Calculated properties

Calculations on Be<sub>5</sub>O<sub>2</sub>N<sub>2</sub> [P-4m2, tetragonal] with PBE yield a magnetization M of 0.00 μB per atom.
With r2SCAN, we obtain for TlCd(NO<sub>2</sub>)<sub>3</sub> [Cm, monoclinic] a magnetization M of 0.00 μB per atom.
With r²SCAN+U, we obtain for SrVReO<sub>6</sub> [P4/nmm, tetragonal] a magnetization M of 0.04 μB per atom.
Calculations on Li2UMo2O10 [P-1] with r2SCAN yield a magnetization M of 0.00 μB per atom.
With r2SCAN, we obtain for LiC<sub>2</sub>O<sub>2</sub> [I-4, tetragonal] a magnetization M of 0.00 μB per atom.
With r2SCAN, we obtain for D03 Ti<sub>3</sub>Nb a magnetization M of 0.00 μB per atom.
With r2SCAN, we obtain for Y2C3 [I-43d] a magnetization M of 0.00 μB per atom.
Calculations on KAl2H7 [P4/mmm] with PBEsol yield a magnetization M of 0.00 μB per atom.
With r2SCAN, we obtain for LaOsH6 [P-1] a magnetization M of 0.00 μB per atom.
With r2SCAN, we obtain for CaNiRh<sub>2</sub>B<sub>2</sub> [Cmmm, orthorhombic] a magnetization M of 0.00 μB per atom.
With r2SCAN, we obtain for ScPdB [F-43m, cubic] a magnetization M of 0.12 μB per atom.
With PBEsol, we obtain for TaSb [P-6m2, hexagonal] a magnetization M of 0.00 μB per atom.
With r2SCAN, we obtain for lithium hexafluorotantalate [R-3, rhombohedral] a magnetization M of 0.00 μB per atom.
Calculations on ScMoC<sub>2</sub> [Cmcm, orthorhombic] with r2SCAN yield a magnetization M of 0.00 μB per atom.
With r²SCAN+rVV10, we obtain for In<sub>3</sub>P<sub>2</sub>SCl [Pmn2<sub>1</sub>, orthorhombic] a magnetization M of 0.00 μB per atom.
With HSE06, we obtain for CuCoF<sub>6</sub> [R-3, rhombohedral] a magnetization M of 0.25 μB per atom.
With r2SCAN, we obtain for HgMo6Se8 [R-3] (remark: the magnetic order is undecided) a magnetization M of 0.11 μB per atom.
With r2SCAN, we obtain for Cu<sub>2</sub>CoO<sub>4</sub> [Fd-3m, cubic] a magnetization M of 0.10 μB per atom.
With r2SCAN, we obtain for KPt4P [P4/nbm] a magnetization M of 0.00 μB per atom.
With r2SCAN, we obtain for CaOs<sub>3</sub>B<sub>2</sub> [P6/mmm, hexagonal] a magnetization M of 0.00 μB per atom.
With r²SCAN+D4, we obtain for BiSb2S2 [C2/m] a magnetization M of 0.00 μB per atom.
Calculations on CdMnO<sub>3</sub> [R-3, rhombohedral] with PBE yield a magnetization M of 0.00 μB per atom.
With r²SCAN+rVV10, we obtain for KNd(SO<sub>4</sub>)<sub>2</sub> [P-1, triclinic] (remark: 4f moments left out) a magnetization M of 0.00 μB per atom.
Calculations on NaTcF<sub>6</sub> [R-3, rhombohedral] with r2SCAN yield a magnetization M of 0.25 μB per atom.
With r2SCAN, we obtain for Fe<sub>4</sub>HfN<sub>5</sub> [P3m1, trigonal] a magnetization M of 0.00 μB per atom.
Calculations on GeAsH [P213] with r²SCAN+rVV10 yield a magnetization M of 0.00 μB per atom.
With r2SCAN, we obtain for Na5PbH [C2/m] a magnetization M of 0.00 μB per atom.
Calculations on CsCeCdSe<sub>3</sub> [Cmcm, orthorhombic] with r2SCAN yield a magnetization M of 0.00 μB per atom.
With PBE, we obtain for La<sub>3</sub>Ru [Pnma, orthorhombic] a magnetization M of 0.00 μB per atom.
With r2SCAN, we obtain for HfHgZn [P6<sub>3</sub>/mmc, hexagonal] a magnetization M of 0.00 μB per atom.
With r²SCAN+U, we obtain for CoGeF<sub>8</sub> [P-1, triclinic] a magnetization M of 0.00 μB per atom.
Calculations on sodium dithiophosphate [P2<sub>1</sub>/c, monoclinic] with r2SCAN yield a magnetization M of 0.00 μB per atom.